Computed values

According to r²SCAN+rVV10, Al(100) (Fm-3m) covered by Ru<sub>2</sub>B<sub>3</sub>(10-12) (P6<sub>3</sub>/mmc) has a work of separation (WoS) of 3.70 J m⁻², a closest atomic contact across the interface of 2.14 Å and a contact potential difference of 0.835 eV.
According to r²SCAN+rVV10, Fm-3m BaF2(111) on Pmn21 Ag3AsS4(010) has a work of separation (WoS) of 0.300 J m⁻², a closest atomic contact across the interface of 2.38 Å and an interfacial dipole energy of -0.505 eV.